Calculated properties

crystal, space group, theory, result
GaPtMg2La, I4mm, r²SCAN, DOS(EF) (with SOC) 0.62 per eV per atom
PtPd6Ta, I4/mmm, r²SCAN, DOS(EF) (with SOC) 0.40 per eV per atom
HgAgTlCl5, C2/c, r2SCAN+rVV10, DOS(EF) (with SOC) 0.12 per eV per atom
Pd12Cu6Sn, R-3, r²SCAN, DOS(EF) (with SOC) 0.54 per eV per atom
Y2Cu4Ga3Sn, P-4m2, r²SCAN, DOS(EF) (with SOC) 0.41 per eV per atom
Zn5AuBa2, Cmcm, r²SCAN, DOS(EF) (with SOC) 0.51 per eV per atom
AuTi2HfN, P4/mmm, r²SCAN, DOS(EF) (with SOC) 0.46 per eV per atom
SnAg6Mg2, C2/m, r²SCAN, DOS(EF) (with SOC) 0.25 per eV per atom
SrPtAl, Pnma, r²SCAN, DOS(EF) (with SOC) 0.49 per eV per atom
InAu2Sb, R-3m, r²SCAN, DOS(EF) (with SOC) 0.46 per eV per atom
IrRh3Th2Si4, P-4m2, r²SCAN, DOS(EF) (with SOC) 0.54 per eV per atom
Ba3Y3ScTe8, R-3m, r2SCAN+rVV10, DOS(EF) (with SOC) 0.34 per eV per atom
NbAgAu2, P4/mmm, r²SCAN, DOS(EF) (with SOC) 0.62 per eV per atom
HfNbS4, C2/m, r2SCAN+rVV10, DOS(EF) (with SOC) 0.39 per eV per atom; cohesive energy with SOC 5.66 eV atom⁻¹
Sn3Rh2NiSc2La, Amm2, r²SCAN, DOS(EF) (with SOC) 0.45 per eV per atom
PaY2Li3Te6, C2/m, r2SCAN+rVV10, DOS(EF) (with SOC) 0.54 per eV per atom
Be2Hf, P6/mmm, r²SCAN, DOS(EF) (with SOC) 0.50 per eV per atom; cohesive energy with SOC 4.74 eV atom⁻¹
AuGa2, Fm-3m, r²SCAN, DOS(EF) (with SOC) 0.28 per eV per atom
ordered Hf0.75Zr0.25Bi, Pmmn, r2SCAN+rVV10, DOS(EF) (with SOC) 0.57 per eV per atom
SnIn9Ca2, P4/mmm, r²SCAN, DOS(EF) (with SOC) 0.40 per eV per atom
Au3Ba6Sb, P2_1/m, r²SCAN, DOS(EF) (with SOC) 0.51 per eV per atom
Tl3Se2O8, R-3m, r2SCAN+rVV10, DOS(EF) (with SOC) 0.19 per eV per atom
Ru4MgSb12, Im-3, r²SCAN, DOS(EF) (with SOC) 0.74 per eV per atom
Ga2AuCu6, Immm, r²SCAN, DOS(EF) (with SOC) 0.29 per eV per atom
Al4Ir2NiLa, R-3m, r²SCAN, DOS(EF) (with SOC) 0.36 per eV per atom; cohesive energy with SOC 5.26 eV atom⁻¹
RuSbP, P2_1/c, r²SCAN, DOS(EF) (with SOC) 0.52 per eV per atom
CuIr2La5, I4/mcm, r²SCAN, DOS(EF) (with SOC) 1.12 per eV per atom; cohesive energy with SOC 4.98 eV atom⁻¹
AuCu4Sr2As3, P-4m2, r²SCAN, DOS(EF) (with SOC) 0.26 per eV per atom
Ni6Sb, R-3m, r²SCAN, DOS(EF) (with SOC) 0.84 per eV per atom
PtBa4Si3, Pmm2, r²SCAN, DOS(EF) (with SOC) 0.49 per eV per atom
Fe2Co2NiIrAl2, P-4m2, r²SCAN, DOS(EF) (with SOC) 0.39 per eV per atom; cohesive energy with SOC 5.03 eV atom⁻¹
Ti5TaO12, C2/m, r²SCAN, DOS(EF) (with SOC) 0.36 per eV per atom; cohesive energy with SOC 6.87 eV atom⁻¹